DFT results

[r²SCAN] trigonal B8C3MoNb6 (P-3m1, no. 164): unit cell volume = 176.4 Å³, number of atoms in the cell = 18